Simulation summary

* trigonal B2 Nb3 O12 Rb3 [P31m]: DFT (r2SCAN) magnetic moment per formula unit 0.00 μB
* triclinic Ge7 Si9 [P1]: DFT (r2SCAN) magnetic moment per formula unit 0.00 μB